First-principles data

formula, space group, method, result
Pb₆S₅, C2/m, r2SCAN, cell volume (Z = 2) 611.4 Å³
Ni₂PtCoSiGe, Imm2, PET-OMat-S (machine-learned potential), cell volume 304.0 Å³; number of formula units Z 4; volume per atom 12.67 Å³
SbGaS₂Se, Cmc2₁, MACE-MPA-0+D3(BJ) (machine-learned potential), cell volume (20 atoms) 503.5 Å³
AgTiHf, P4/nmm, optB88-vdW, cell volume 111.9 Å³; number of formula units Z 2
LiGeBiS₃, P3m1, r2SCAN, cell volume 127.9 Å³; number of atoms in the cell 6
ZnMgO₂, P3m1, r2SCAN, cell volume 47.29 Å³; number of formula units Z 1
Bi₂LaO₄I, P4/mmm, r2SCAN, cell volume (Z = 1) 157.3 Å³; volume per atom 19.66 Å³
PdFe₂, Fd-3m, r2SCAN, cell volume (Z = 8) 314.0 Å³
Nb14MoAl, P4/mmm, r2SCAN, cell volume 283.8 Å³; number of formula units Z 1; volume per atom 17.74 Å³
NiMg₂H₄, C2/c, r2SCAN, cell volume (Z = 8) 533.7 Å³
Ag₄Fe₁₂NdMg₁₂, R3m, PBE, "cell volume (hexagonal axes, Z = 3) 1449 Å³"
Mo₃Nb, Cmmm, LDA, cell volume (Z = 2) 123.6 Å³